First-principles data

tetragonal PtNi<sub>3</sub> in I4/mmm, No. 139
functional: PBEsol+DMFT
electronic specific heat coefficient: 47.00 mJ/(mol K²)

β-molybdenum ditelluride (MoTe2)
functional: PBEsol+DMFT
electronic specific heat coefficient: 2.529 mJ/(mol K²)

trigonal TiVS<sub>2</sub>Se<sub>2</sub> in P-3m1, No. 164
functional: PBEsol+DMFT
electronic specific heat coefficient: 16.230 mJ/(mol K²)

orthorhombic NbGa in Cmcm, No. 63, under biaxial strain of -1.5% in the (010) plane, other dimensions fixed
functional: PBEsol+DMFT
electronic specific heat coefficient: 1.258 mJ/(mol K²)

tetragonal LaCoNiAs<sub>2</sub> in I-4m2, No. 119, uniaxial [001] strain of -3%
functional: PBEsol+DMFT
electronic specific heat coefficient: 13.735 mJ/(mol K²)

LaCoAl6 in P4/mmm, on the lattice of LaCoGa6
functional: PBEsol+DMFT
electronic specific heat coefficient: 7.416 mJ/(mol K²)

tetragonal Pt<sub>2</sub>Ni(100) surface in I4/mmm, No. 139, film thickness 4.1 Å
functional: PBEsol+DMFT
electronic specific heat coefficient: 38.10 mJ/(mol K²)

NbAu in P4/mmm
functional: PBEsol+DMFT
electronic specific heat coefficient: 4.866 mJ/(mol K²)